Computed values

Formula & Space group & Theory & Unit cell volume [Å³] & Number of atoms in the cell \\
\hline
Fe$_{21}$O$_{23}$ & #1 & r2SCAN+U & 459.8 & 44 \\